r2SCAN run on Rb3LiZn2F8 (P-3m1) finished: r²SCAN energy gap without spin-orbit interaction = 5.67 eV
r2SCAN run on SrRuN3 (P2/m), temperature: 300 K (remark: metallic, and in good metals electrons carry most of the heat; the lattice part leaves out scattering by electrons, so may be too high) finished: lattice contribution to the thermal conductivity parallel to a = 4.1 W m⁻¹ K⁻¹, lattice thermal conductivity κ_l in the b direction = 2.3 W m⁻¹ K⁻¹, c-axis phonon thermal conductivity k_ph = 3.7 W m⁻¹ K⁻¹
HSE06 run on Rb3Rh2H9 (P63/mmc) finished: calculated energy band gap = 3.56 eV
r²SCAN+rVV10 run on CsPH (P1) finished: energy separation between the two highest valence bands = 0.21 eV
r2SCAN run on ordered Na0.5Li0.5N (Pnma) finished: net magnetization = 0.00 Bohr magnetons per atom
r2SCAN run on Sc12Ni6Cu (Im-3) finished: electron count per formula unit in the interstitial region = 0.93
r²SCAN with spin–orbit coupling run on ordered Ge0.5Si0.5F3 (Fmmm) finished: spin splitting ΔE_VB = 0.00 meV, spin-splitting coefficient α_VB = 0.00 eV Å, conduction-band spin splitting Δ_c = 0.00 meV, spin-splitting coefficient α_CB = 0.00 eV Å
r2SCAN run on BaZn2Ge2 (P4/nmm) finished: Ba-site V_zz = 3.69 ×10²¹ V/m², EFG asymmetry (Ba) = 0.00, unsigned quadrupole coupling constant (QCC) of Ba = 21.0 MHz, highest nuclear quadrupole resonance frequency of barium = 10.5 MHz
r²SCAN+SOC run on Zr2WGe2Si4 (C222) finished: calculated energy band gap = 0.00 eV
r²SCAN+rVV10 run on K2Li4BiSb (Pmm2) finished: Bi-site V_zz = 19.4 ×10²¹ V/m², EFG asymmetry (Bi) = 0.52, unsigned quadrupole coupling constant (QCC) of Bi = 198 MHz, highest nuclear quadrupole resonance frequency of bismuth = 32.3 MHz, Sb-site V_zz = 7.48 ×10²¹ V/m², EFG asymmetry (Sb) = 0.33
r²SCAN+rVV10 with HSE06 band edges run on monolayer GaTe on Bi(0001) (remark: this method failed a lab check: a barrier's change between two contacts, against spectra) finished: n-type Schottky barrier = 0.475 eV, p-type Schottky barrier = 1.648 eV
HSE06 run on ZnNi2O4 (Cm) finished: max abs(m) in Ni atomic spheres = 1.69 μ_B, max abs(m) in O atomic spheres = 0.16 μ_B
r²SCAN with HSE06 band edges run on olivine magnesium orthosilicate, Al incorporated on the Si sublattice (remark: further charges may be stable) finished: no. of unpaired electrons for defect charge 0 = 1, no. of unpaired electrons for defect charge -1 = 0.00
MACE-MPA-0 (machine-learned potential) run on PtPd2Ge4 (R-3m) finished: lowest ω_opt(Γ) (< 0 if imaginary) = 35.10 cm⁻¹
r²SCAN+rVV10 run on Si12B48N40 glass (2.225 g/cc) (remark: a learned potential made the glass) finished: elastic modulus = 171.599 GPa, mean bond length = 1.616 Å, ΔE_f = -0.704 eV per atom, p = 1.225 GPa
r2SCAN run on Ca5Ag4Ge (P4/mmm) finished: minimum calcium–germanium bond distance d_min = 3.13 Å, minimum calcium–silver bond distance d_min = 3.17 Å
r²SCAN with HSE06 band edges run on Ca4GeN4 (P21/c), Ni incorporated on the Ge sublattice finished: no. of unpaired electrons for defect charge +3 = 1, no. of unpaired electrons for defect charge +1 = 1, no. of unpaired electrons for defect charge 0 = 2, no. of unpaired electrons for defect charge -1 = 3, no. of unpaired electrons for defect charge -2 = 2
PBEsol run on Ti3CoPt2Si3 (P3m1) finished: formation energy = -0.49 eV per atom
r2SCAN run on Ho3Ni6In2 (Im-3m) finished: atomic volume = 16.9 Å3/atom
r2SCAN run on MgPd6Zn (P4/mmm) finished: C11 = 230 GPa, C12 = 97.4 GPa, C13 = 142 GPa, C33 = 184 GPa, C44 = 63.1 GPa, C66 = 15.0 GPa
HSE06 run on Cs5TaO4F2 (Amm2) finished: calculated energy band gap = 5.14 eV
EAM (force field) run on Mg2Au9 (C2/m) finished: Hill shear modulus = 23.04 GPa, modulus of elasticity (Hill average) = 65.32 GPa, Voigt-Reuss-Hill Poisson ratio ν_VRH = 0.417, polycrystalline longitudinal sound velocity = 3.216 km/s, aggregate shear-wave velocity V_S = 1.210 km/s, Debye temperature from elastic wave velocities = 157.6 K
HSE06 run on SmSb2O4Cl (P4/mmm) finished: near-Fermi-level density of states (DOS, window half-width ≈ 0.2 eV) = 0.278 states/eV per atom, degree of spin polarisation around E_F = 99.99 %, largest on-site spin moment = 4.968 μ_B
r2SCAN run on Na4Yb2SiP4 (Cc) finished: Yb 5d electron count per atom (filled states) = 1.7, Yb 4f electron count per atom (filled states) = 13.9, Si 3p electron count per atom (filled states) = 2.4, P 3p electron count per atom (filled states) = 4.2, occupied P 3p band centre relative to E_F = -3.21 eV
r²SCAN+rVV10 run on C20H13BrClN3O (P-1) finished: E above hull = 318 meV atom⁻¹, atomization energy per atom = 5.25 eV per atom, theoretical density = 1.71 g/cc
r²SCAN+rVV10 run on Ba2CdS3 (Pnma) finished: first-order pressure coefficient of the electronic gap = -28.0 meV/GPa, calculated change in band gap per unit volumetric strain = 1.32 eV, calculated direct-gap volume deformation potential a_V = 1.32 eV, hydrostatic bulk modulus = 47.2 GPa
WC run on Au5Cu, (100) film, ~10 Å thick, outermost Au replaced by Zn (remark: doubtful) finished: near-Fermi-level density of states (DOS, window half-width ≈ 0.2 eV) = 0.321 states/eV per atom
r²SCAN+rVV10 run on NaAgMnTe3 (P21/m) finished: magnetisation μ_0M = 0.24 T, electron spin polarisation at ε_F = 41 %
r2SCAN run on MgHf2In (P4/mmm) finished: Mg-site V_zz = -1.80 ×10²¹ V/m², EFG asymmetry (Mg) = 0.00, unsigned quadrupole coupling constant (QCC) of Mg = 8.65 MHz, highest nuclear quadrupole resonance frequency of magnesium = 2.59 MHz, Hf-site V_zz = 14.8 ×10²¹ V/m², EFG asymmetry (Hf) = 0.26
r²SCAN+U run on CrNbF6 (P-1), temperature: 300 K finished: 50% thermal conductivity accumulation frequency = 52 cm⁻¹, 90% thermal conductivity accumulation frequency = 290 cm⁻¹
r2SCAN run on Nb5Cu4Ge4 (I4/m) finished: interband ε_2 at 0.5 eV = 52, interband ε_2 at 0.75 eV = 44, interband ε_2 at 1 eV = 35, interband ε_2 at 1.25 eV = 37, interband ε_2 at 1.5 eV = 27, interband ε_2 at 2 eV = 20
r²SCAN+rVV10 with HSE06 band edges run on Immm RbO(011) on P-421m BaTe3(101) finished: valence-band offset (RbO minus BaTe3) = 0.326 eV, conduction-band offset (RbO minus BaTe3) = 2.44 eV